First-principles data

Compound; Symmetry; Theory; Result
Al0.9375Ga0.0625As0.875P0.125/GaAs heterojunction grown on In0.4375Ga0.5625P(001); -; HSE06+SOC; "conduction band offset of GaAs with respect to Al0.9375Ga0.0625As0.875P0.125 -0.041 eV; valence band offset of Al0.9375Ga0.0625As0.875P0.125 with respect to GaAs -0.614 eV; calculated energy gap of Al0.9375Ga0.0625As0.875P0.125 1.977 eV; calculated energy gap of GaAs 1.321 eV"
LaCuMgSe3; P21/m; DFT (r2SCAN); "mean force-constant self-term for La 105 N/m; mean force-constant self-term for Cu 64 N/m; mean force-constant self-term for Mg 58 N/m; mean force-constant self-term for Se 94 N/m"